Computed values

Calculations on GaPdPtTi in I4̄m2 with r2SCAN meta-GGA yield a log moment slope with log volume of 0.13.
Calculations on YPd2F8 in C2/m with r2SCAN meta-GGA yield a log moment slope with log volume of 0.52 and a hydrostatic bulk modulus of 32.1 GPa.
Calculations on Mg6MnCrO8 in P4/mmm with r2SCAN+U yield a log moment slope with log volume of 0.01 and a hydrostatic bulk modulus of 165 GPa.
Calculations on 1T-LiS₂V with r2SCAN meta-GGA yield a log moment slope with log volume of 0.36 and a hydrostatic bulk modulus of 61.0 GPa.
With r2SCAN meta-GGA, we obtain for CoNi₅Zn₄ in P4/mmm a log moment slope with log volume of 0.55 and a hydrostatic bulk modulus of 177 GPa.
With r2SCAN+U, we obtain for Cr₂MgO₁₀P₂ in P1 a log moment slope with log volume of 0.37 and a hydrostatic bulk modulus of 119 GPa.
With r2SCAN meta-GGA, we obtain for Fe₂Pd₅ in C2/c a log moment slope with log volume of 0.14 and a hydrostatic bulk modulus of 174 GPa.
Calculations on La6Ge2N in P21/c with r2SCAN meta-GGA yield a log moment slope with log volume of 1.95 and a hydrostatic bulk modulus of 42.2 GPa.
Calculations on B₂Fe₄Sc in Cmmm with r2SCAN meta-GGA yield a log moment slope with log volume of 1.36 and a hydrostatic bulk modulus of 160 GPa.
With r2SCAN meta-GGA, we obtain for Au₄TiY in P4/mmm a log moment slope with log volume of 2.51 and a hydrostatic bulk modulus of 129 GPa.
Calculations on MnNb₄Rh₅ in P4/mmm with r2SCAN meta-GGA yield a log moment slope with log volume of 0.61 and a hydrostatic bulk modulus of 217 GPa.
With r2SCAN+rVV10, we obtain for CrW3S8 in P-6m2 a log moment slope with log volume of 0.57 and a hydrostatic bulk modulus of 36.5 GPa.
Calculations on Bi₂GeTi₄ in I4/mcm with r2SCAN meta-GGA yield a log moment slope with log volume of 3.92 and a hydrostatic bulk modulus of 84.3 GPa.
With r2SCAN meta-GGA, we obtain for FeNi₂ in C2/m a log moment slope with log volume of 0.51 and a hydrostatic bulk modulus of 200 GPa.
Calculations on CoSiY₂ in Amm2 with r2SCAN meta-GGA yield a log moment slope with log volume of 1.44 and a hydrostatic bulk modulus of 72.0 GPa.
Calculations on BaCo₂GdO₅ in P4/mmm with r2SCAN+U yield a log moment slope with log volume of 0.20 and a hydrostatic bulk modulus of 135 GPa.
Calculations on Fe₈Mo₃Sc in P3m1 with r2SCAN meta-GGA yield a log moment slope with log volume of 1.04 and a hydrostatic bulk modulus of 172 GPa.
Calculations on CoGa₂Gd in Cmmm with r2SCAN meta-GGA yield a log moment slope with log volume of 0.46 and a hydrostatic bulk modulus of 92.5 GPa.
Calculations on Fe₂Mn₁₃ in P1̄ with r2SCAN meta-GGA yield a log moment slope with log volume of 0.65 and a hydrostatic bulk modulus of 84.1 GPa.
With r2SCAN meta-GGA, we obtain for Co5Ge in Cmmm a log moment slope with log volume of 0.62 and a hydrostatic bulk modulus of 180 GPa.
Calculations on Sc₁₃Zr₃ in Amm2 with r2SCAN meta-GGA yield a log moment slope with log volume of 0.28 and a hydrostatic bulk modulus of 62.2 GPa.
Calculations on Fe2Pd3Cu3 in Immm with r2SCAN meta-GGA yield a log moment slope with log volume of 0.34 and a hydrostatic bulk modulus of 170 GPa.
Calculations on AlB₄V₃ in Pmmm with r2SCAN meta-GGA yield a log moment slope with log volume of 3.33 and a hydrostatic bulk modulus of 232 GPa.
With r2SCAN meta-GGA, we obtain for CoCuNi₂Pt₄ in P4mm a log moment slope with log volume of 0.61 and a hydrostatic bulk modulus of 224 GPa.
With r2SCAN meta-GGA, we obtain for Al₃CrZr₂ in P6₃/mmc a log moment slope with log volume of 0.75 and a hydrostatic bulk modulus of 115 GPa.
Calculations on Cr₅FeV₆ in Immm with r2SCAN meta-GGA yield a log moment slope with log volume of 3.95 and a hydrostatic bulk modulus of 130 GPa.
Calculations on Ti4AuC2S in P-6m2 with r2SCAN meta-GGA yield a log moment slope with log volume of 2.90 and a hydrostatic bulk modulus of 176 GPa.
Calculations on Co₁₂P₇Y₂ in P6̄ with r2SCAN meta-GGA yield a log moment slope with log volume of 0.95 and a hydrostatic bulk modulus of 201 GPa.
With r2SCAN meta-GGA, we obtain for Ba₃Gd₂O₇ in I4/mmm a log moment slope with log volume of 0.22 and a hydrostatic bulk modulus of 94.7 GPa.
Calculations on Co₅Fe₂ in P1̄ with r2SCAN meta-GGA yield a log moment slope with log volume of 0.40 and a hydrostatic bulk modulus of 202 GPa.
With r2SCAN meta-GGA, we obtain for Sc8CoNi2 in C2/m a log moment slope with log volume of 4.97 and a hydrostatic bulk modulus of 73.5 GPa.
With r2SCAN meta-GGA, we obtain for CuHfS₄Ti in Imma a log moment slope with log volume of 2.49 and a hydrostatic bulk modulus of 90.7 GPa.